Calculated properties

SrAuP in P63/mmc by N12 -> min. optical phonon freq. at Γ (imag. as negative) 57.25 cm^-1